Computed values

- WRh₆Pt₂ (space group C2/m): HSE theoretical band gap 0.00 eV
- FeCo₂Zn (space group P4/mmm): r²SCAN states at the Fermi level per eV per atom of its element (Fe 3d) 0.12, states at the Fermi level per eV per atom of its element (Co 3d) 0.61, states at the Fermi level per eV per atom of its element (Zn 3d) 0.023
- YbMn₂Sb₂ (space group P3̄m1): r²SCAN+rVV10 colour CIELAB (L*) 69, colour CIELAB (a*) 0.00, colour CIELAB (b*) -3, colour CIELAB (C*) 3
- WNi4 on Si(111): r²SCAN with HSE06 band edges (remark: this method failed its lab check) electron barrier 0.58 eV, hole barrier 0.54 eV